Computed values

C9H8N4O2S (P-1) was studied in r2SCAN+rVV10, where its average net Bader charge per C atom equals 0.20 e, its average net Bader charge per H atom equals 0.19 e, its average net Bader charge per O atom equals -0.49 e, its average net Bader charge per N atom equals -0.65 e and its average net Bader charge per S atom equals 0.27 e.
Rb4Mn3SnCl12 (Im-3m) was studied in r2SCAN+U+rVV10, where its average net Bader charge per Rb atom equals 0.89 e, its average net Bader charge per Mn atom equals 1.46 e, its average net Bader charge per Sn atom equals 1.37 e and its average net Bader charge per Cl atom equals -0.78 e.
Within r2SCAN+rVV10, Ba2SbAs2 (P4/mbm) is found to have an average net Bader charge per Ba atom of 1.27 e, an average net Bader charge per Sb atom of -0.67 e and an average net Bader charge per As atom of -0.93 e.
Within r²SCAN, Mg₄ScLa (Cm, monoclinic) is found to have an average net Bader charge per La atom of 0.15 e and an average net Bader charge per Sc atom of 0.46 e.
Within r²SCAN, Zn₆Au₂Cu (Immm, orthorhombic) is found to have an average net Bader charge per Cu atom of -0.28 e, an average net Bader charge per Au atom of -0.80 e and an average net Bader charge per Zn atom of 0.31 e.
Ca₅Si₂O₁₂S (Pnma, orthorhombic) was studied in r²SCAN, where its average net Bader charge per Ca atom equals 1.63 e, its average net Bader charge per Si atom equals 3.30 e, its average net Bader charge per S atom equals 4.09 e and its average net Bader charge per O atom equals -1.57 e.
PtHfGe (Pnma, orthorhombic) was studied in r²SCAN, where its average net Bader charge per Hf atom equals 1.70 e, its average net Bader charge per Pt atom equals -1.22 e and its average net Bader charge per Ge atom equals -0.48 e.
Co₅WMg₂B₂ (P4/mbm, tetragonal) was studied in r²SCAN, where its average net Bader charge per Mg atom equals 1.62 e, its average net Bader charge per W atom equals 0.28 e, its average net Bader charge per Co atom equals -0.50 e and its average net Bader charge per B atom equals -0.51 e.
Within r²SCAN, antiperovskite AlHo₃C is found to have an average net Bader charge per Ho atom of 1.46 e, an average net Bader charge per Al atom of -2.12 e and an average net Bader charge per C atom of -2.25 e.
Within r2SCAN+rVV10, TlLiCs₂Cl₆ (Fm3̄m, cubic) is found to have an average net Bader charge per Cs atom of 0.88 e, an average net Bader charge per Li atom of 0.92 e, an average net Bader charge per Tl atom of 1.41 e and an average net Bader charge per Cl atom of -0.68 e.
NbRhIn (P63/mmc) was studied in r²SCAN, where its average net Bader charge per Nb atom equals 0.87 e, its average net Bader charge per Rh atom equals -1.04 e and its average net Bader charge per In atom equals 0.17 e.
Within r²SCAN, Ti5AlGe3 (P63/mcm) is found to have an average net Bader charge per Ti atom of 1.07 e, an average net Bader charge per Al atom of -0.52 e and an average net Bader charge per Ge atom of -1.60 e.